{"compound": "CdZnSi2SbP3", "space_group": "P1", "method": "SevenNet-l3i5 (machine-learned potential)", "unit cell volume [Å³]": 180.6, "number of formula units Z": 1, "volume per atom [Å³]": 22.58}
{"compound": "K3Mg2Mn4Zn6P9", "space_group": "Cm", "method": "DFT-r2SCAN", "unit cell volume (Z = 2) [Å³]": 986.4}